DFT results

We ran MS2 on Si₂GeC₂ (Cm) (remark: doubtful: it includes the strain energy of another functional's geometry) and found that its energy of mixing from Ge3C2 and Si3C2 in the Imm2 structure is -26.52 meV/atom.